Calculated properties

r²SCAN+rVV10 gives Cs4PCl (R-3m) a calculated minimum direct band gap of 0.55 eV.

HSE06 gives TlGaO2 (Ima2) a calculated minimum direct band gap of 3.27 eV and a bandgap calculated with spin–orbit coupling (SOC) of 2.91 eV.